Within HSE06 hybrid DFT, perovskite ScErO3 is found to have a unit-cell volume of 240.2 Å³ and a number of atoms in the cell of 20.